## SrCaAl4Pt2Pb2 [Amm2]
SevenNet-0 (machine-learned potential) results
remark: doubtful: it relaxed to a cell whose proportions differ from the given one's by over 8%
unit cell volume: 465.6 Å³
number of formula units Z: 2